DFT results

PBE run on Be3SiB2 (Pn-3m) finished: unit-cell volume (12 atoms) = 103.0 Å³, volume per atom = 8.580 Å³